compound, symmetry, method, remark, result
CsRb2VO4, "Pmn21, no. 31", r²SCAN, -, unit-cell volume (16 atoms) 371.0 Å³
ZrVSi, "P4/nmm, no. 129", r²SCAN, -, unit-cell volume (6 atoms) 97.86 Å³; volume per atom 16.31 Å³
niobium iron antimonide half-Heusler, -, MS-B86bl, -, unit-cell volume 206.5 Å³; number of atoms in the cell 12
TaNbMn, "Imma, no. 74", HSE, doubtful, unit-cell volume (Z = 4) 203.0 Å³
ZrNbAs2, P63mc, r²SCAN, -, unit-cell volume (8 atoms) 154.4 Å³
Cd2Zn3S3Se2, "R3m, no. 160", MACE-MPA-0+D3(BJ) (machine-learned potential), -, unit-cell volume (hexagonal axes) 692.3 Å³; number of formula units Z 3
HfTi2AlN, "Cmcm, no. 63", HSE, -, unit-cell volume 292.9 Å³; number of atoms in the cell 20; volume per atom 14.65 Å³
ZrMoZn6, P4/mmm, LDA, -, unit-cell volume (Z = 1) 117.4 Å³; volume per atom 14.68 Å³
CsK3H4S2Se2, "P1, no. 1", MS-B86bl, -, unit-cell volume 364.2 Å³; number of formula units Z 1
B2NAs, Amm2, PET-OMat-S+D3(BJ) (machine-learned potential), -, unit-cell volume (Z = 6) 312.7 Å³
Ti2NbGe, P21/m, HSE, -, unit-cell volume (8 atoms) 129.5 Å³; volume per atom 16.19 Å³
ScCrTaO7, C2/m, r2SCAN+rVV10, -, unit-cell volume (40 atoms) 563.6 Å³
BiTa3Sb2O12, C2/c, r²SCAN, -, unit-cell volume 993.6 Å³; number of formula units Z 4
Bi2Ga2AlSb5, R3m, GGA-PBEsol, -, "unit-cell volume (hexagonal axes, Z = 3) 1008 Å³"
AlIn2BNP3, "Cm, no. 8", r²SCAN, -, unit-cell volume (Z = 2) 287.2 Å³
PbMg2SeTe2, "Cm, no. 8", MACE-MPA-0 (machine-learned potential), -, unit-cell volume (Z = 2) 428.6 Å³